Computed values

Compound & Theory & Remark & Result \\
\hline
R-3m Bi(01-12) on P2/c ZnWO4(010) & r2SCAN+rVV10 & this method failed a lab check: work of separation & work per unit area to separate the interface into two free surfaces 0.43 J/m^2 \\
P21/m HfSe3(001) on R-3m B6O(01-12) & r2SCAN+rVV10 & - & work per unit area to separate the interface into two free surfaces 1.23 J/m^2; d_min (film–substrate) 2.09 Å; interface dipole Δ -0.02 eV \\
film of GaSe (0001) [P6₃/mmc] on AlP (110), coincidence cell 3 & r2SCAN+rVV10 & - & work per unit area to separate the interface into two free surfaces 0.193 J/m^2; d_min (film–substrate) 3.48 Å; interface dipole Δ -0.0747 eV \\
film of InF₃ (101̄1) on GeSe (100) & r2SCAN+rVV10 & - & work per unit area to separate the interface into two free surfaces 0.437 J/m^2; d_min (film–substrate) 2.21 Å; interface dipole Δ 2.94 eV \\
P63/mmc Ti3Al(10-10) on P6/mmm BaAg5(10-10) & r2SCAN+rVV10 & - & work per unit area to separate the interface into two free surfaces 2.76 J/m^2; d_min (film–substrate) 2.69 Å; interfacial contact potential -0.58 eV \\
film of TiAlN₂ (001) [rock salt (100)] on CaCd₂P₂ (101̄1) & r2SCAN+rVV10 & this method failed a lab check: work of separation & work per unit area to separate the interface into two free surfaces 0.82 J/m^2 \\
Ir(001) on Sb2O3(100) (valentinite structure) & r2SCAN+rVV10 & this method failed a lab check: a work of adhesion's change between two substrates & reversible work per unit area to separate the interface into two free surfaces 1.22 J/m^2; work of adhesion (capped at twice the metal surface energy) 1.22 J/m^2; Young–Dupré contact angle 131 deg \\
film of ZrPtGe (100) on tetragonal BaTiO₃ (100) & r2SCAN+rVV10 & this method failed a lab check: work of separation & work per unit area to separate the interface into two free surfaces 3.43 J/m^2 \\
P-3m1 Rb2PtC2(10-10) on Fm-3m LiBr(100) & r2SCAN+rVV10 & - & work per unit area to separate the interface into two free surfaces 0.309 J/m^2; d_min (film–substrate) 2.55 Å; interface dipole Δ -2.71 eV \\
Al₃Sc (111)/MgO (110) (rock salt type) interface & r2SCAN+rVV10 & this method failed a lab check: a work of adhesion's change between two substrates & reversible work per unit area to separate the interface into two free surfaces 1.76 J/m^2; work of adhesion (capped at twice the metal surface energy) 1.76 J/m^2; Young–Dupré contact angle 80 deg \\
film of Ti₃AlN (111) on TaO₂ (100) & r2SCAN+rVV10 & - & work per unit area to separate the interface into two free surfaces 3.58 J/m^2; d_min (film–substrate) 2.02 Å; interfacial contact potential 0.26 eV \\
film of Au (100) on SrBi₂O₄ (100) & r2SCAN+rVV10 & this method failed a lab check: work of separation & work per unit area to separate the interface into two free surfaces 0.668 J/m^2 \\